* NBrCl (P-1): HSE06+D3 volume of the unit cell (6 atoms) 179.1 Å³
* Ir2Hf7N6 (R-3m): DFT-r2SCAN volume of the unit cell (hexagonal axes, 45 atoms) 574.6 Å³
* PtSCl2 (P-1): rev-vdW-DF2 (remark: doubtful: two programs disagree under rev-vdW-DF2) volume of the unit cell (8 atoms) 180.1 Å³
* Ga2Pt5Fe (Cmmm): DFT-r2SCAN volume of the unit cell 234.9 Å³, number of formula units Z 2, volume per atom 14.68 Å³
* Lu4N2S2Se (C2/m): DFT-HSE06 volume of the unit cell (Z = 2) 370.0 Å³, volume per atom 20.56 Å³
* SnPbS2 (Pm): rVV10 volume of the unit cell (4 atoms) 105.7 Å³
* TiCu4S4 (P-43m): DFT-r2SCAN volume of the unit cell 154.7 Å³, number of atoms in the cell 9, volume per atom 17.19 Å³
* HfGeO4 (hafnium germanate) (P2/c): SevenNet-l3i5+D3(BJ) (machine-learned potential) volume of the unit cell 146.9 Å³, number of formula units Z 2, volume per atom 12.24 Å³
* rhombohedral Bi (R-3m): SevenNet-l3i5 (machine-learned potential) volume of the unit cell (hexagonal axes, 6 atoms) 221.4 Å³, volume per atom 36.91 Å³
* Pb2FeTaO6 (P4/mmm): DFT-r2SCAN (remark: not the ground state) volume of the unit cell (Z = 1) 128.6 Å³
* Ca2Cu2PAs (P-6m2): DFT-PBEsol volume of the unit cell 111.5 Å³, number of formula units Z 1, volume per atom 18.58 Å³
* Sc8CuRuRh2 (I4/mmm): r2SCAN+SOC volume of the unit cell 478.5 Å³, number of formula units Z 2